First-principles data

Task: estimate the DFT (PBEsol) result for LuNi₃Si₂ (#191).
Answer: unit-cell volume (Z = 1) 79.55 Å³ and volume per atom 13.26 Å³

Q: What does r2SCAN+rVV10 give for CaLaY₂Se₄ (#10)?
A: The unit-cell volume is 201.4 Å³ and the number of formula units Z is 1.

Q: What does r2SCAN meta-GGA give for RbFeSiO₄ (#5)?
A: The unit-cell volume (112 atoms) is 1842 Å³.

Task: estimate the DFT (PBEsol) result for Rh₃Pb₂S₂ (#166).
Answer: unit-cell volume (hexagonal axes, 21 atoms) 389.8 Å³ and volume per atom 18.56 Å³

Task: estimate the MACE-MPA-0 (machine-learned potential) result for NaLaZr₂O₆ (#38).
Answer: unit-cell volume (Z = 2) 292.0 Å³ and volume per atom 14.60 Å³

Q: What does HSE06 hybrid DFT give for Sr₂ScTaO₆ (#148)?
A: The unit-cell volume (hexagonal axes, 30 atoms) is 392.1 Å³.

Q: What does DFT (PBEsol) give for SnGe₄Te₅ (#8)?
A: The unit-cell volume is 541.7 Å³, the number of atoms in the cell is 20 and the volume per atom is 27.08 Å³.

Q: What does r2SCAN meta-GGA give for LiSrAs (#62)?
A: The unit-cell volume (12 atoms) is 278.3 Å³.